First-principles data

- SnSiP₂ (#122): DFT (PBEsol) unit-cell volume 330.8 Å³, number of formula units Z 4